Calculated properties

r²SCAN+rVV10 predicts that Au2BiSb in R-3m, No. 166 has an interband imaginary permittivity ε″ at 3 eV of 6.6 and an interband imaginary permittivity ε″ at 5 eV of 3.3. r2SCAN meta-GGA predicts that YCo3Sn2 in P6/mmm, No. 191 has an interband imaginary permittivity ε″ at 0.5 eV of 58, an interband imaginary permittivity ε″ at 0.75 eV of 45, an interband imaginary permittivity ε″ at 1 eV of 37, an interband imaginary permittivity ε″ at 1.25 eV of 26, an interband imaginary permittivity ε″ at 1.5 eV of 19 and an interband imaginary permittivity ε″ at 2 eV of 18. r2SCAN meta-GGA gives LuZn12 in I4/mmm an interband imaginary permittivity ε″ at 3 eV of 19 and an interband imaginary permittivity ε″ at 5 eV of 4.3. r2SCAN meta-GGA predicts that Heusler LuCu2In has an interband imaginary permittivity ε″ at 3 eV of 15 and an interband imaginary permittivity ε″ at 5 eV of 9.1. r2SCAN meta-GGA gives LaPd8Cu4 in I4/mmm an interband imaginary permittivity ε″ at 0.5 eV of 67, an interband imaginary permittivity ε″ at 0.75 eV of 48, an interband imaginary permittivity ε″ at 1 eV of 34, an interband imaginary permittivity ε″ at 1.25 eV of 27, an interband imaginary permittivity ε″ at 1.5 eV of 25 and an interband imaginary permittivity ε″ at 2 eV of 20. r2SCAN meta-GGA predicts that Pd3B in Pnma has an interband imaginary permittivity ε″ at 3 eV of 12 and an interband imaginary permittivity ε″ at 5 eV of 6.6. r2SCAN meta-GGA gives ScAg5Zn2 in Amm2, No. 38 an interband imaginary permittivity ε″ at 3 eV of 12 and an interband imaginary permittivity ε″ at 5 eV of 4.6. r²SCAN+rVV10 gives La2YMgN in P4/mmm, No. 123 an interband imaginary permittivity ε″ at 3 eV of 6.8 and an interband imaginary permittivity ε″ at 5 eV of 4.6.